## SiGe [Pmma]
rMS-RPBEl results
volume of the unit cell: 86.31 Å³
number of formula units Z: 2

## Co2Si5O12 [P222]
r2SCAN+U results
cell volume V: 265.4 Å³
number of formula units Z: 1

## CuIrS<sub>2</sub> [P2<sub>1</sub>/m]
r2SCAN meta-GGA results
unit-cell volume (Z = 2): 146.4 Å³

## Ti<sub>9</sub>Pb<sub>2</sub>C<sub>6</sub> [P-31m]
r2SCAN meta-GGA results
volume of the conventional unit cell (17 atoms): 239.4 Å³

## Y<sub>3</sub>LuZn<sub>2</sub>In<sub>2</sub> [P-4m2]
r2SCAN meta-GGA results
cell volume: 193.8 Å³
number of formula units Z: 1

## Ni3Si [I4/mmm]
r2SCAN meta-GGA results
volume of the unit cell: 83.52 Å³
number of atoms in the cell: 8

## Nb2Mo2CP3 [P3m1]
vdW-DF results
unit cell volume (8 atoms): 117.2 Å³
volume per atom: 14.65 Å³

## WRu2Ga [Fm-3m]
revTPSS results
unit cell volume: 226.1 Å³
number of atoms in the cell: 16
volume per atom: 14.13 Å³